First-principles data

We ran r2SCAN+rVV10 on WMoTe2S2 in P-6m2 (at 600 K) and found that its cubic-to-harmonic force ratio in percent at classical thermal displacements is 19, its percent 4-phonon contribution to τ⁻¹ of heat-carrying phonons is 10 and its percentage contribution of tunneling to thermal conductivity is 0.00. When ZnPdTeO$_{6}$ in P$\bar{3}$1c (at 300 K) is calculated with r2SCAN, the cubic-to-harmonic force ratio in percent at classical thermal displacements is 13, the percent 4-phonon contribution to τ⁻¹ of heat-carrying phonons is 10 and the percentage contribution of tunneling to thermal conductivity is 3. We ran r2SCAN on Ti$_{2}$CN in P4/mmm (at 600 K) and found that its cubic-to-harmonic force ratio in percent at classical thermal displacements is 14, its percent 4-phonon contribution to τ⁻¹ of heat-carrying phonons is 6 and its percentage contribution of tunneling to thermal conductivity is 1. When Mg$_{2}$Mn$_{3}$O$_{8}$ in C2/m (at 300 K) is calculated with r2SCAN+U, the cubic-to-harmonic force ratio in percent at classical thermal displacements is 13, the percent 4-phonon contribution to τ⁻¹ of heat-carrying phonons is 6 and the percentage contribution of tunneling to thermal conductivity is 2.